Computed values

With r²SCAN+rVV10, we obtain for BrCl2F3Rb6 (space group C2/m, No. 12) a volume of the unit cell (Z = 2) of 679.4 Å³. With r2SCAN meta-GGA, we obtain for bütschliite C2CaK2O6 a unit cell volume (hexagonal axes, Z = 3) of 451.1 Å³. Calculations on Rb2BaSn2Se4 (rubidium barium tin selenide) (space group C2/m, No. 12) with r2SCAN meta-GGA yield a cell volume V (Z = 2) of 626.1 Å³ and a volume per atom of 34.78 Å³. With r2SCAN meta-GGA, we obtain for OSb2SrTi2 (space group P4/mmm, No. 123) a conventional cell volume of 133.1 Å³, a number of atoms in the cell of 6 and a volume per atom of 22.18 Å³. Calculations on Heusler AlCo2Nb (space group Fm-3m, No. 225) with DFT-LDA yield a unit cell volume of 198.9 Å³, a number of atoms in the cell of 16 and a volume per atom of 12.43 Å³. With r2SCAN meta-GGA, we obtain for Pd3S3Se2Te (space group Cm, No. 8) a volume of the conventional unit cell of 354.9 Å³ and a number of atoms in the cell of 18. With r2SCAN meta-GGA, we obtain for Ac3Pd2As2 (actinium palladium arsenide) (space group R-3m, No. 166) a volume of the unit cell (hexagonal axes) of 620.3 Å³ and a number of formula units Z of 3. With PET-MAD-S 1.6 (machine-learned potential), we obtain for γ-CuTi (space group P4/nmm, No. 129) a unit cell volume of 56.55 Å³ and a number of atoms in the cell of 4.